formula, space group, case, method, remark, result, observed
monoclinic AlCsSe₂, C2/c, constrained to the CsGaSe₂ lattice, HSE06, -, electron band mass 0.28 m_0, -
monoclinic AuC₂Na, C2/m, -, PBEsol, -, V/N 17.9 Å3/atom, -
CaTi2O5, Pmmn, -, r2SCAN, -, Fröhlich α (electrons) 2.80; electron polaron binding energy 225 meV; electron polaron mass 2.8 m_0; average ħω_LO 79 meV, -
tetragonal GaTaTiZn, I-4m2, constrained to the ZrTiZnGa lattice, r2SCAN+SOC, -, D(E) averaged from about 0.2 eV below to about 0.2 eV above EF 0.598 states/eV per atom; mean Fermi velocity ⟨vF⟩ 4.165 10⁵ m/s, -
tetragonal ScTi₄Zn₅, P4/mmm, -, r2SCAN, -, d(log moment)/d(log volume) 2.22; bulk modulus (K) 107 GPa, -
1T-NbSe2, P-3m1, -, PBEsol+DMFT, -, calculated band gap Eg 0.00 eV, "NbSe2 (2H, P63/mmc): band gap = 0 eV (a metal, no gap)"
trigonal Co₂Fe₇(01-12) slab, P-3m1, -, r2SCAN, -, surface formation energy 2.71 J/m^2, -
monoclinic HfNZr₂, C2, uniaxial strain ε = +0.5% along [100], MACE-MPA-0 (machine-learned potential), -, lowest optical phonon frequency at Γ (imaginary shown as negative) 77.97 cm⁻¹, -
α-FSY, P4/nmm, -, r2SCAN, -, electron occupation of the 4d subshell per yttrium atom 1.5; centroid of the occupied Y 4d PDOS (E_VBM = 0) -3.83 eV; electron occupation of the 3p subshell per sulfur atom 4.7; centroid of the occupied S 3p PDOS (E_VBM = 0) -1.81 eV; electron occupation of the 2p subshell per fluorine atom 5.6; centroid of the occupied F 2p PDOS (E_VBM = 0) -5.82 eV, -
orthorhombic Au₂Sb, Cmcm, -, r2SCAN, -, V/N 22.0 Å3/atom, -
tetragonal INTh, P4/nmm, vacancy on the nitrogen sublattice, r2SCAN+rVV10 with HSE06 band edges, further charges may be stable, trap level Et − Ev (3+/2+) 1.07 eV; trap depth Ec − Et (3+/2+) 2.64 eV; trap level Et − Ev (2+/+) 2.01 eV; trap depth Ec − Et (2+/+) 1.71 eV, -
cristobalite O₂Si, P4₁2₁2, -, r2SCAN, -, electron band mass 0.54 m_0, "O2Si (amorphous): electron mass = 0.5 m_e (film, tunnelling effective mass, thermally grown thin oxide, Fowler-Nordheim tunnelling)"
triclinic BaF₄Li, P-1, -, r2SCAN, -, shortest Li–F distance 1.80 angstrom; shortest Ba–F distance 2.64 angstrom, -
LiSr4B3N6, Im-3m, -, an estimate of Ce³⁺'s light (r2SCAN+U ΔSCF and a learned potential's force constants), -, estimated Ce³⁺ Stokes shift 0.21 eV; estimated spectral width of each of the two luminescence bands of trivalent cerium at 300 K 187 meV, -
trigonal Ba₃Nb₂O₉Zn(01-12) slab, P-3m1, "outermost layer a half layer of O, subsurface BaNbO, from the bulk band edges", HSE06, -, conduction band minimum below the vacuum level 2.14 eV, -
RbAlS3, Cc, -, r2SCAN+rVV10, -, hull distance 57 meV/atom; atomisation energy per atom 3.94 eV/atom; crystallographic density Dx 2.59 g/cc, -